Simulation summary

KLaO2 (R-3m), partner: Al(001) | r2SCAN | work of adhesion to Al(001) by r2SCAN 0.98 J/m²